First-principles data

| Crystal | Space group | Functional | net magnetic moment μ [μB/atom] |
|---|---|---|---|
| FeCo4Ga intermetallic | P3m1, #156 | DFT (r2SCAN) | 1.64 |